RbScSe2 (R-3m, no. 166) by r2SCAN+rVV10 => ρ_calc 4.42 g/cm3, cohesive energy per atom 4.48 eV per atom
ScAsSe (P4/nmm) by rev-vdW-DF2 => formation energy -1.3 eV per atom